First-principles data

| Crystal | Space group | Method | Result |
|---|---|---|---|
| Bi3B5O12 | No. 62 | r2SCAN shifted to the HSE06 gap with spin–orbit coupling | direct optical absorption onset E_onset at 1 μm⁻¹ 4.42 eV; calculated E_onset − Eg 0.16 eV; direct optical absorption onset E_onset at 10 μm⁻¹ 4.85 eV; α at 589 nm (direct transitions only) 0.00 per μm; limiting efficiency of a 0.5-micrometre-thick solar cell based on the direct absorption spectrum 0.0 % |
| Mg3MnSe4 | No. 215 | r2SCAN+rVV10 | mean atomic volume 25.8 Å³ per atom |
| LaNiAg2 | No. 63 | r2SCAN | ωp 3.58 eV; RMS Fermi velocity 4.53 ×10⁵ m/s; ρλ 18.2 ×10⁻¹⁶ Ω m²; smallest principal plasma frequency 2.42 eV; highest plasma frequency ωp in any direction 4.13 eV; ρλ along the most favorable axis 14.3 ×10⁻¹⁶ Ω m² |
| Li2CrV3O8 | C2/c | r2SCAN+U | electron band mass 2.70 mₑ |